DFT results

According to PBEsol, SbTe$_{2}$Tl (space group R$\bar{3}$m) has a cell volume V (hexagonal axes) of 392.4 Å³, a number of atoms in the cell of 12 and a volume per atom of 32.70 Å³.

At the r²SCAN level, Mg$_{2}$P$_{4}$SiSn (space group I$\bar{4}$) shows a cell volume V of 366.3 Å³ and a number of formula units Z of 2.

At the PET-OMat-S (machine-learned potential) level, Ag$_{2}$NiPtRu$_{4}$ (space group P4/mmm) shows a cell volume V (16 atoms) of 236.9 Å³.

At the r2SCAN+rVV10 level, CuF$_{8}$Nb (space group P$\bar{1}$) shows a cell volume V (Z = 2) of 262.8 Å³.

According to PBE, HfSe$_{2}$ (space group I$\bar{4}$2d) has a cell volume V (Z = 4) of 427.2 Å³ and a volume per atom of 35.60 Å³.

According to SevenNet-l3i5 (machine-learned potential), L12 TiZn$_{3}$ (space group Pm$\bar{3}$m) has a cell volume V (4 atoms) of 60.49 Å³ and a volume per atom of 15.12 Å³.

According to PBEsol, ScV2Al4 (space group I4/mmm) has a cell volume V (14 atoms) of 219.3 Å³ and a volume per atom of 15.67 Å³.

At the r²SCAN level, scheelite-type F$_{4}$LiLu shows a cell volume V of 274.3 Å³ and a number of formula units Z of 4.

At the optB88-vdW level, As$_{2}$P$_{9}$Sb (space group P1) shows a cell volume V of 257.9 Å³, a number of formula units Z of 1 and a volume per atom of 21.49 Å³.

At the PBE level, Ge$_{2}$LaNi$_{2}$ (space group I4/mmm) shows a cell volume V (10 atoms) of 176.4 Å³.

According to LDA, S$_{5}$Se$_{3}$V$_{4}$ (space group Cm) (remark: doubtful) has a cell volume V of 411.5 Å³ and a number of atoms in the cell of 24.

According to r2SCAN+U, Ag$_{2}$I$_{8}$NpPb (space group P$\bar{1}$) has a cell volume V (Z = 1) of 504.5 Å³ and a volume per atom of 42.04 Å³.

At the r²SCAN level, AgMnS$_{2}$ (space group P6$_{3}$/mmc) (remark: doubtful: it relaxed to a cell whose proportions differ from the given one's by over 8%) shows a cell volume V (Z = 2) of 161.9 Å³ and a volume per atom of 20.24 Å³.

According to r²SCAN, IrPdPtRu (space group P4mm) has a cell volume V of 57.84 Å³, a number of atoms in the cell of 4 and a volume per atom of 14.46 Å³.

At the r2SCAN+rVV10 level, Ca$_{2}$Cl$_{6}$Sr (space group Immm) shows a cell volume V (Z = 2) of 463.7 Å³.

At the PBEsol level, AuCuNi$_{3}$Zr (space group R3m) shows a cell volume V (hexagonal axes) of 233.3 Å³ and a number of atoms in the cell of 18.

According to LDA, ClITl$_{2}$ (space group Amm2) has a cell volume V of 257.7 Å³, a number of atoms in the cell of 8 and a volume per atom of 32.22 Å³.

According to r²SCAN, HfW$_{4}$Zr (space group F$\bar{4}$3m) has a cell volume V of 440.3 Å³ and a number of formula units Z of 4.

According to PET-MAD-S 1.6 (machine-learned potential), anatase-type ZrO2 (space group I41/amd) has a cell volume V of 172.5 Å³ and a number of atoms in the cell of 12.

At the SevenNet-0 (machine-learned potential) level, Cu$_{2}$HgSeTe$_{3}$Ti (space group Cm) shows a cell volume V of 455.8 Å³ and a number of formula units Z of 2.

According to r2SCAN+rVV10, CdCl$_{2}$H$_{6}$N$_{2}$ (space group Cmm2) has a cell volume V of 260.5 Å³ and a number of atoms in the cell of 22.

At the PBEsol level, BHf (space group P2$_{1}$/m) shows a cell volume V (4 atoms) of 50.67 Å³.

According to MS-B86bl, VFe3 (space group Pm-3n) (remark: doubtful) has a cell volume V (8 atoms) of 96.22 Å³ and a volume per atom of 12.03 Å³.

According to r²SCAN, AlZn$_{3}$Zr$_{2}$ (space group R$\bar{3}$m) has a cell volume V (hexagonal axes, Z = 3) of 302.4 Å³ and a volume per atom of 16.80 Å³.